Computed values

langasite-type Ca3Al3Si2TaO14 by G0W0+BSE → binding energy of the lowest direct exciton 1.631 eV, energy of the lowest bright exciton 6.210 eV, refractive index at 589 nm with excitons 1.765
RbTaF6 [No. 225], +1% uniaxial strain parallel to [001] by HSE06+BSE → binding energy of the lowest direct exciton 4.932 eV, energy of the lowest bright exciton 5.147 eV, refractive index at 589 nm with excitons 1.389
Si2H4O2SSe [No. 7], P = 1 GPa by HSE06+BSE → binding energy of the lowest direct exciton 1.377 eV, energy of the lowest bright exciton 3.821 eV, refractive index at 589 nm with excitons 2.212
K2NaGeOF5 [No. 107], +1.5% (110) biaxial strain by G0W0+BSE → binding energy of the lowest direct exciton 1.885 eV, energy of the lowest bright exciton 5.339 eV, refractive index at 589 nm with excitons 1.474
h-BN, +3% shear, axes [1-100] and [0001] by HSE06+BSE → binding energy of the lowest direct exciton 0.759 eV, energy of the lowest bright exciton 5.206 eV, refractive index at 589 nm with excitons 2.184 [observed: unstrained BN (hexagonal (graphite-like), P63/mmc): refractive index = 1.8 (300 K, infrared); unstrained BN (hexagonal, P63/mmc): exciton binding energy = 130 meV]
Na3HF2 [No. 164] by HSE06+BSE → binding energy of the lowest direct exciton 1.925 eV, energy of the lowest bright exciton 4.641 eV, refractive index at 589 nm with excitons 1.654
CmCl3 [No. 176] by HSE06+BSE (remark: doubtful) → binding energy of the lowest direct exciton 1.021 eV, energy of the lowest bright exciton 4.882 eV, refractive index at 589 nm with excitons 2.015
fergusonite LuTaO4 [No. 15] by HSE06+BSE (remark: doubtful) → binding energy of the lowest direct exciton 0.757 eV, energy of the lowest bright exciton 5.236 eV, refractive index at 589 nm with excitons 2.198
hexagonal LiO, +1.5% shear, axes [0001] and [11-20] by HSE06+BSE → binding energy of the lowest direct exciton 2.555 eV, energy of the lowest bright exciton 3.627 eV
InTlF6 [R-3], on the lattice of InRhF6 by HSE06+BSE → binding energy of the lowest direct exciton 1.024 eV, refractive index at 589 nm with excitons 1.683
Sr3Nb2O8 [No. 166] by G0W0+BSE → binding energy of the lowest direct exciton 0.853 eV, energy of the lowest bright exciton 5.659 eV, reflectance at 589 nm 9.831 %, refractive index at 589 nm 1.914
SiGeO4 [No. 1] by HSE06+BSE → binding energy of the lowest direct exciton 1.175 eV, energy of the lowest bright exciton 5.418 eV, refractive index at 589 nm with excitons 1.707
double perovskite Sr2AlTaO6 [Fm-3m], -2.4% uniaxial strain along [001] by HSE06+BSE → binding energy of the lowest direct exciton 0.590 eV, refractive index at 589 nm with excitons 2.114
AuGaS2 [P42/m], on the lattice of AuAlS2 by HSE06+BSE → binding energy of the lowest direct exciton 0.680 eV, energy of the lowest bright exciton 3.723 eV, refractive index at 589 nm with excitons 2.307
Na5H4F [No. 166] by HSE06+BSE → binding energy of the lowest direct exciton 0.981 eV, energy of the lowest bright exciton 4.722 eV, refractive index at 589 nm with excitons 1.913
RbHgScF6 [P312], +2.4% uniaxial strain along [11-20] by HSE06+BSE → binding energy of the lowest direct exciton 2.207 eV, energy of the lowest bright exciton 3.182 eV, refractive index at 589 nm with excitons 1.583